We ran r²SCAN on LaY₂ScS₄ (P2/m, #10) and found that its colour CIELAB (L*) is 79, its colour CIELAB (a*) is 8, its colour CIELAB (b*) is 34 and its colour CIELAB (C*) is 35. When Sc vacancy in Sc2TeS2 (Immm) (in the growth that favours it most) is calculated with r2SCAN+rVV10 with HSE06 band edges (remark: further charges may be stable), the formation energy with Fermi level at valence band top (charge +3) is 3.07 eV, the formation energy with Fermi level at valence band top (charge +1) is 2.90 eV, the formation energy with Fermi level at valence band top (charge -1) is 3.84 eV, the formation energy with Fermi level at valence band top (charge -2) is 4.05 eV and the formation energy with Fermi level at valence band top (charge -3) is 4.49 eV. When U₂Ta₆O₁₉ (Cmcm, #63) is calculated with r2SCAN+U, the hole mass (along b) is 20 m_e and the hole mass (along c) is 34 m_e. When CaTeO₄ (P2/c, #13) is calculated with r²SCAN, the bulk over shear modulus is 2.10, the longitudinal sound speed is 6.05 km/s, the transverse sound speed is 3.26 km/s, the mean sound speed is 3.64 km/s, the Debye temperature is 460 K and the minimum lattice thermal conductivity is 1.3 W/(m K). When the (0001) facet of BaBi₂O₆ (P-31m, #162) (top layer a half layer of Ba, then 3 O) is calculated with r²SCAN, the filled surface states above valence top is 0.13 eV and the tensile surface stress averaged over directions is -0.8 N/m. When Ca₂AgF₆ (P-1, #2) is calculated with r2SCAN and HSE06, the electronic permittivity is 2.47, the ionic permittivity is 4.84, the refractive index is 1.57, the birefringence is 0.183, the reflectance below the gap is 0.049 and the electronic polarisability is 9.61 Å³ per formula unit. We ran r²SCAN on the (211) facet of Cu₂ScO₄ (I4₁/a, #88) (top layer Cu, then O, from the bulk band edges) and found that its surface electron affinity is 4.7 eV. When Nb2FeRuSb2 (Pm) is calculated with r²SCAN, the computed least direct gap is 0.53 eV and the computed band gap with spin-orbit coupling is 0.53 eV. When La₅CoSn₂ (Pbam, #55) is calculated with r²SCAN, the electrons per atom (filled shells, Sn 5s) is 1.4, the band centre from the Fermi level (filled shells, Sn 5s) is -6.88 eV, the electrons per atom (filled shells, Sn 5p) is 3.0 and the band centre from the Fermi level (filled shells, Sn 5p) is -1.50 eV. When LaRhSi (P4/nmm) is calculated with r²SCAN, the colour CIELAB (L*) is 73, the colour CIELAB (a*) is 0.00, the colour CIELAB (b*) is -2 and the colour CIELAB (C*) is 2. We ran r²SCAN on La₃MgO (Pm-3m, #221) and found that its resistivity at 300 K of a square wire 8 nm wide in r2SCAN, with any correction for spin-orbit coupling is 34.8 μΩ cm, its Drude lifetime of the electrons at 300 K in r2SCAN, with any correction for spin-orbit coupling is 9.8 fs, its phonon-limited resistivity at 77 K by Ziman's formula in r2SCAN, with any correction for spin-orbit coupling is 5.02 μΩ cm, its plasma energy in r2SCAN, with any correction for spin-orbit coupling is 4.38 eV, its rise of the phonon-limited resistivity with temperature at 300 K is 0.352 % per K and its ratio of the highest to the lowest resistivity by direction in r2SCAN, with any correction for spin-orbit coupling is 1.00. When I_{S} (site 1 of 2) in a sheet of Pt₃TeS₄Se (1 in every 16 substituted) is calculated with HSE, the computed widest gap near the Fermi level is 1.747 eV and the computed gap between filled and empty levels is 0.000 eV.